Computed values

With r2SCAN meta-GGA, we obtain for C₂LaW (Cmcm) a unit cell volume of 259.7 Å³ and a number of formula units Z of 4. With MACE-MPA-0 (machine-learned potential), we obtain for Al₂MnNi (P4/mmm) a cell volume of 50.58 Å³ and a number of atoms in the cell of 4. With PET-OMat-S (machine-learned potential), we obtain for BeHgCuSe3 (Imm2) a conventional cell volume (Z = 2) of 267.4 Å³. With HSE06 hybrid DFT, we obtain for BiS₃Y₄ (I4/mmm) a unit cell volume of 379.2 Å³ and a number of formula units Z of 2. With r2SCANh, we obtain for As₂Mg₃ (Ia3̄) a unit cell volume (80 atoms) of 1882 Å³ and a volume per atom of 23.53 Å³. Calculations on AsSbSe₄ (P1) with r2SCAN+rVV10 yield a volume of the unit cell of 326.8 Å³ and a number of formula units Z of 2. Calculations on Be₂IP (Pmmn) with r2SCAN+rVV10 yield a unit cell volume of 163.4 Å³ and a number of formula units Z of 2. Calculations on Pt₂Se₅TeZr (Cm) with r2SCAN+D3(BJ) yield a volume of the conventional unit cell (18 atoms) of 435.1 Å³. Calculations on Na3WO4Cl (P4/nmm) with BEEF-vdW yield a unit-cell volume (18 atoms) of 314.8 Å³ and a volume per atom of 17.49 Å³. Calculations on anti-Ruddlesden–Popper Ca4As2O (I4/mmm) with DFT (PBEsol) yield a unit cell volume (14 atoms) of 310.5 Å³ and a volume per atom of 22.18 Å³. Calculations on ILi₆O₅P (F4̄3m) with rSCAN yield a volume of the unit cell (52 atoms) of 589.3 Å³ and a volume per atom of 11.33 Å³. Calculations on AlHfNbO₆ (P3̄1c) with r2SCAN meta-GGA yield a cell volume V of 195.1 Å³ and a number of atoms in the cell of 18. With DFT (PBEsol), we obtain for H₆PdSr (R3̄m) a cell volume V (hexagonal axes) of 236.5 Å³ and a number of formula units Z of 3. Calculations on IrOF4 (P-3c1) with r2SCAN meta-GGA yield a cell volume of 488.9 Å³, a number of atoms in the cell of 36 and a volume per atom of 13.58 Å³. Calculations on AsBaMn (P4/nmm) with DFT (PBEsol) yield a volume of the unit cell of 155.2 Å³ and a number of atoms in the cell of 6. With DFT (PBEsol), we obtain for Ag₆AuInS₄ (R3̄) a unit cell volume (hexagonal axes) of 700.7 Å³, a number of atoms in the cell of 36 and a volume per atom of 19.47 Å³.